Computed values

compound & space group & functional & resistivity temperature coefficient α at room temperature [% per K] & specific electrical resistance at 77 K [μΩ cm] & lowest 8 nm nanowire resistivity among the three axes at room temperature [μΩ cm] & current-weighted electron mean free path at room temperature [nm] & Drude lifetime τ$_{D}$ at room temperature [fs] & Wiedemann–Franz electronic thermal conductivity at room temperature [W m-1 K-1] \\
\hline
Ti2Nb3Ru & P63/mmc & r2SCAN meta-GGA & 0.37 & 6.9 & 53 & 4.4 & 11 & 16 \\